Sr2MnWO6 (P21/c) by HSE06 (remark: not the ground state) -> unit-cell volume 258.3 Å³, number of atoms in the cell 20
MnCoPtPd (Pmmm) by MACE-MPA-0 (machine-learned potential) -> volume of the conventional unit cell (Z = 1) 56.53 Å³
Pd10ZnHg (C2/m) by PBEsol -> cell volume V 355.5 Å³, number of formula units Z 2
Mg16GeC7 (Fm-3m) by r²SCANh -> cell volume 1361 Å³, number of atoms in the cell 96, volume per atom 14.18 Å³
hexagonal close-packed Ta by AM05 -> conventional cell volume 36.13 Å³, number of atoms in the cell 2, volume per atom 18.07 Å³
Sc5SeS5 (C2/m) by r2SCAN -> unit cell volume 431.9 Å³, number of formula units Z 2, volume per atom 19.63 Å³
Ca2NbIrO6 (Fm-3m) by r2SCAN -> volume of the conventional unit cell 494.9 Å³, number of formula units Z 4
Sc4C3 (I-43d) by r2SCAN -> cell volume V 373.8 Å³, number of formula units Z 4